Calculated properties

P-gold(I) bromide, sheet, 4-layer slab / PBE+D3(BJ) / cleaving energy 0.31 J/m^2